DFT results

r2SCAN meta-GGA predicts that orthorhombic WCoRu (space group Ima2, No. 46) has an electric field gradient V_zz at W of -6.84 ×10²¹ V/m², an asymmetry parameter η of the W EFG tensor of 0.37, an electric field gradient V_zz at Co of -1.48 ×10²¹ V/m², an asymmetry parameter η of the Co EFG tensor of 0.83, an abs(C_Q) for Co of 15.1 MHz and a highest pure quadrupole resonance frequency of cobalt of 2.99 MHz. r2SCAN+rVV10 with HSE06 band edges gives 1L-PtSSe/1L-MoTeSe a CBM of PtSSe relative to MoTeSe of 0.254 eV. r2SCAN+U predicts that PbV2(P2O7)2 (space group P-1) has a stiffness matrix element C45 of 16.6 GPa, a stiffness matrix element C46 of 8.9 GPa and a stiffness matrix element C56 of 14.4 GPa. r2SCAN meta-GGA predicts that hexagonal V4SnC2Sb (space group P-6m2, No. 187) has a modulus of the V atomic spin moment with SO coupling of 0.58 Bohr magnetons and a net spin magnetisation including spin-orbit coupling of 0.25 μB per formula unit. BSE on r2SCAN gives 3C-SiC (space group F-43m) a linear dichroism in C K-edge XAS of 0.00 Mb and an E_CBM − E_peak for the first C K-edge XANES peak (BSE) of -3.0 eV. r2SCAN meta-GGA gives hexagonal ThNiIn (space group P-62m, No. 189) a shear modulus of 40.0 GPa, a Young's modulus of 106 GPa, a Poisson coefficient of 0.33, a crystal density of 10.5 g/cm³, a bulk modulus of 101 GPa and a universal anisotropy index (5G_V/G_R + K_V/K_R − 6) of 1.0. r2SCAN+rVV10 gives monoclinic C12H8MnN4S2 (space group C2/c, No. 15) a magnetic transition temperature from mean-field theory (MFT) of 83 K, a Curie–Weiss θ of -83 K, a magnon bandwidth of 8.6 meV and a maximum magnon velocity of 6.9 km/s. TPSS predicts that Hg2SnGeAs4 (space group I-4) (remark: doubtful: it includes the strain energy of another functional's geometry) has a formation energy of 0.04 eV atom⁻¹. r2SCAN meta-GGA predicts that orthorhombic Y3TaO7 (space group Cmcm, No. 63) has a per-atom electron population of the occupied Y(4d) states of 1.1, a normalized first moment of the occupied Y 4d projected density of states about the VBM of -2.56 eV, a per-atom electron population of the occupied Ta(5d) states of 2.3, a normalized first moment of the occupied Ta 5d projected density of states about the VBM of -4.06 eV, a per-atom electron population of the occupied O(2p) states of 4.9 and a normalized first moment of the occupied O 2p projected density of states about the VBM of -2.17 eV. HSE06+SOC predicts that conduction electrons in tetragonal YCuOSe (space group P4/nmm, No. 129) has a Seebeck coefficient (1e+18 cm⁻³ doping, 900 K) of -490 μV/K, a Seebeck coefficient (1e+19 cm⁻³ doping, 900 K) of -296 μV/K and a Seebeck coefficient (1e+20 cm⁻³ doping, 900 K) of -141 μV/K. rev-vdW-DF2 gives rhombohedral SnBiAsS (space group R3m, No. 160) a net spin moment of 0.00 μ_B/atom. HSE06 hybrid DFT predicts that 4H-SiC(0001)/TiC(111) heterointerface with Pt atoms occupying Ti sites (incorporated dose: 3.05x10^14 at/cm2) (remark: the cell has a built-in field; a lone dopant may differ; an idealized interface; the same calculation in r2SCAN failed its lab check on Si and Ge) has an electron Schottky barrier height of 0.80 eV and a barrier height for hole injection from the contact of 2.34 eV.